Computed values

| formula | symmetry | theory | remark | result |
|---|---|---|---|---|
| Ag2AlInSeS3 | P1, no. 1 | HSE06 | - | unit cell volume 191.0 Å³; number of formula units Z 1 |
| Ga2SeSTe | Cc, no. 9 | r2SCAN | - | cell volume (Z = 4) 550.0 Å³ |
| chalcopyrite CuGaTe2 | - | PBEsol | - | volume of the unit cell (Z = 4) 428.8 Å³; volume per atom 26.80 Å³ |
| Bi2In2S5 | P-3m1, no. 164 | r2SCAN+rVV10 | - | unit cell volume 219.0 Å³; number of formula units Z 1; volume per atom 24.33 Å³ |
| Sc2Hf3S9 | P-3m1, no. 164 | r2SCAN+rVV10 | - | unit-cell volume 631.4 Å³; number of atoms in the cell 28 |
| tetragonal TiBe12 | - | revPBE | - | unit cell volume 227.5 Å³; number of atoms in the cell 26 |
| ZrCuGa | P-6m2, no. 187 | PBEsol | - | volume of the unit cell 96.86 Å³; number of atoms in the cell 6; volume per atom 16.14 Å³ |
| TiHfCN | P4/mmm | r2SCAN | - | unit-cell volume 43.92 Å³; number of atoms in the cell 4; volume per atom 10.98 Å³ |
| SrBi2S6 | P-31m | HSE06 | - | cell volume V (9 atoms) 251.5 Å³; volume per atom 27.94 Å³ |
| TaWMoP3 | Amm2, no. 38 | PBEsol | - | unit cell volume (Z = 2) 175.9 Å³ |
| alpha-Cs3Sb2Cl9 | P321, no. 150 | RPBE | - | volume of the conventional unit cell (Z = 1) 572.5 Å³ |
| Y6HgIn5 | Cmmm | r2SCAN | - | conventional cell volume (24 atoms) 632.5 Å³ |
| EuBiSb | Cmcm | r2SCAN+rVV10 | - | conventional cell volume 358.9 Å³; number of atoms in the cell 12 |
| CuCdZn4O6 | Cm, no. 8 | SevenNet-l3i5 (machine-learned potential) | - | conventional cell volume (24 atoms) 313.0 Å³ |
| Ba2La5As4S3 | I4/mmm, no. 139 | r2SCAN | - | unit cell volume 840.8 Å³; number of formula units Z 2 |
| B2 CoFe | Pm-3m | PBEsol | - | unit-cell volume 22.00 Å³; number of formula units Z 1 |
| Na4CuAuAs2 | C2/m | r2SCAN+rVV10 | - | unit cell volume 336.3 Å³; number of atoms in the cell 16; volume per atom 21.02 Å³ |
| Ca2PdPt4Ga3 | P-4m2, no. 115 | r2SCAN | - | conventional cell volume 185.4 Å³; number of atoms in the cell 10; volume per atom 18.54 Å³ |
| Sc5SbAs4 | Immm, no. 71 | HSE06 | - | cell volume 428.0 Å³; number of formula units Z 2 |
| SnCdSeTe | Pmc21 | r2SCAN+rVV10 | - | unit-cell volume 223.3 Å³; number of formula units Z 2 |
| Pb2CrSbO6 | C2/m, no. 12 | PET-OMat-S (machine-learned potential) | - | volume of the unit cell (Z = 2) 260.9 Å³ |
| W3Ru | Pm-3n, no. 223 | PBEsol | - | volume of the conventional unit cell (8 atoms) 121.9 Å³; volume per atom 15.24 Å³ |
| LaHg3Si | Fmm2, no. 42 | SevenNet-0 (machine-learned potential) | doubtful: it relaxed to a cell whose proportions differ from the given one's by over 8% | cell volume 518.6 Å³; number of atoms in the cell 20; volume per atom 25.93 Å³ |
| CO2 | Pnma, no. 62 | r2SCAN+D4 | - | unit cell volume 164.0 Å³; number of atoms in the cell 12 |